DFT results

When BaCuN (C2/c) is calculated with r2SCAN, quasi-harmonic to first order, at constant pressure, with the electrons' part, if any, the constant-pressure heat capacity Cp at 300 K computed with the r2SCAN functional is 66.9 J/(mol K).